DFT results

With r2SCAN+U, we obtain for K2AuMoF6 (P-3m1) a unit cell volume (10 atoms) of 189.3 Å³.